First-principles data

Q: What does r2SCAN give for RbS4Y (P4/nbm) (600 K)?
A: The third- to second-order force ratio F_3/F_2 in percent at classical thermal displacements is 27, the Γ_4ph as a percentage of Γ_total for heat-carrying phonons is 16 and the 100 × κ_C/(κ_P + κ_C) is 14.